Calculations on monoclinic Sn₂Ba₂Sb₂P (space group No. 12) with r2SCAN+rVV10 yield a Ba 5d PDOS at E_F (states/eV/Ba atom) of 0.11, a Sn 5s PDOS at E_F (states/eV/Sn atom) of 0.083, a Sn 5p PDOS at E_F (states/eV/Sn atom) of 0.15, a Sb 5s PDOS at E_F (states/eV/Sb atom) of 0.009, a Sb 5p PDOS at E_F (states/eV/Sb atom) of 0.44 and a P 3p PDOS at E_F (states/eV/P atom) of 0.23. Calculations on tetragonal GaZn₂Pt₄Hf (space group No. 123) with r2SCAN yield a R(450 nm) of 48 %, a R(550 nm) of 50 %, a R(633 nm) of 52 % and a R(650 nm) of 52 %.